DFT results

Q: What does PBEsol give for Hg (P63/mmc)?
A: The volume of the unit cell is 47.82 Å³ and the number of atoms in the cell is 2.

Task: estimate the r2SCAN result for monoclinic GaAlAsP (Cm, no. 8).
Answer: unit cell volume 517.9 Å³, number of formula units Z 6 and volume per atom 21.58 Å³

Task: estimate the r2SCAN+rVV10 result for monoclinic Cs2Ca2Zn2Te7 (C2/m, no. 12).
Answer: volume of the unit cell 911.6 Å³, number of atoms in the cell 26 and volume per atom 35.06 Å³

Q: What does PBEsol give for orthorhombic RhNi3 (Pmmn, no. 59)?
A: The volume of the conventional unit cell is 90.60 Å³ and the number of formula units Z is 2.

Q: What does r2SCAN+rVV10 give for triclinic C22H40N4 (P-1, no. 2)?
A: The unit cell volume (66 atoms) is 510.8 Å³.

Q: What does r2SCAN give for trigonal AgAu (P3m1, no. 156)?
A: The unit cell volume is 69.64 Å³, the number of formula units Z is 2 and the volume per atom is 17.41 Å³.

Q: What does MACE-MPA-0 (machine-learned potential) give for orthorhombic silica (Pna21, no. 33)?
A: The unit cell volume is 188.1 Å³ and the number of atoms in the cell is 12.

Q: What does r2SCANh give for SiSn (P3m1)?
A: The volume of the unit cell is 215.6 Å³ and the number of atoms in the cell is 8.

Task: estimate the MACE-MPA-0 (machine-learned potential) result for rhombohedral Sc2NO (R-3m, no. 166).
Answer: volume of the unit cell (hexagonal axes, 12 atoms) 135.7 Å³ and volume per atom 11.31 Å³

Q: What does r2SCAN+rVV10 give for triclinic C15H12N6O3Zn (P-1, no. 2)?
A: The unit-cell volume (Z = 2) is 805.9 Å³.

Task: estimate the r2SCAN+rVV10 result for monoclinic SnGeO3 (P21/c, no. 14).
Answer: cell volume V (20 atoms) 350.7 Å³ and volume per atom 17.54 Å³

Task: estimate the PBE result for HfZrN2 (P4/mmm).
Answer: volume of the unit cell 47.25 Å³ and number of atoms in the cell 4

Q: What does r2SCAN give for TiPd5Zn (P4/mmm)?
A: The volume of the conventional unit cell (Z = 1) is 108.2 Å³ and the volume per atom is 15.46 Å³.

Task: estimate the PBEsol result for tetragonal Li2ZnF4 (I4/mmm, no. 139).
Answer: unit cell volume 166.9 Å³ and number of formula units Z 2

Q: What does GFN1-xTB (tight binding) give for monoclinic SiGe (Pm, no. 6)?
A: The cell volume (8 atoms) is 184.8 Å³.

Task: estimate the PBEsol result for Ni7Cu3 (C2/m).
Answer: conventional cell volume 212.4 Å³ and number of atoms in the cell 20

Task: estimate the PBE+U result for rhombohedral Ba2MnB6O12 (R-3, no. 148).
Answer: volume of the conventional unit cell (hexagonal axes, Z = 3) 774.3 Å³

Q: What does PBEsol give for orthorhombic Ga2AlAs3 (Cmc21, no. 36)?
A: The unit cell volume is 545.2 Å³ and the number of formula units Z is 4.

Task: estimate the PET-OMat-S (machine-learned potential) result for monoclinic LaAg3Zn (Cm, no. 8).
Answer: unit cell volume 218.0 Å³ and number of formula units Z 2

Q: What does HSE06+D3(BJ) give for triclinic HfZr2Se3S3 (P1, no. 1)?
A: The cell volume V (9 atoms) is 203.8 Å³.

Task: estimate the r2SCAN result for gamma-TiCu.
Answer: unit cell volume (Z = 2) 56.40 Å³ and volume per atom 14.10 Å³

Task: estimate the r2SCAN result for monoclinic AgInSn (Cm, no. 8).
Answer: volume of the unit cell 289.3 Å³, number of atoms in the cell 12 and volume per atom 24.11 Å³

Task: estimate the r2SCAN result for monoclinic CsBiPdF6 (Cm, no. 8).
Answer: unit cell volume 359.8 Å³ and number of formula units Z 2

Q: What does r2SCAN give for tetragonal PdSi2 (I4/mcm, no. 140)?
A: The unit cell volume is 178.8 Å³ and the number of atoms in the cell is 12.

Q: What does MACE-MPA-0 (machine-learned potential) give for orthorhombic Cr2RhPt (Cmmm, no. 65) (remark: not the ground state)?
A: The unit cell volume (8 atoms) is 110.4 Å³ and the volume per atom is 13.80 Å³.

Task: estimate the r2SCAN result for triclinic MgHgSi2As3P (P1, no. 1).
Answer: unit cell volume (8 atoms) 183.7 Å³

Q: What does HSE06+D3 give for YOF (P-3m1)?
A: The cell volume V (Z = 14) is 553.1 Å³.

Task: estimate the r2SCAN result for cubic Sc2Ir6B (Fm-3m, no. 225).
Answer: unit cell volume 514.1 Å³, number of formula units Z 4 and volume per atom 14.28 Å³

Q: What does r2SCAN+rVV10 give for tetragonal Tm4GaS3 (I4/mmm, no. 139)?
A: The volume of the unit cell (16 atoms) is 332.5 Å³.

Task: estimate the HSE06 result for monoclinic Ge2Si3 (C2/c, no. 15).
Answer: unit cell volume 420.9 Å³ and number of atoms in the cell 20

Q: What does r2SCAN give for monoclinic InGaO3?
A: The volume of the conventional unit cell (20 atoms) is 246.8 Å³.

Q: What does r2SCAN give for rhombohedral scandium oxide (R-3c, no. 167)?
A: The unit-cell volume (hexagonal axes, Z = 6) is 350.3 Å³.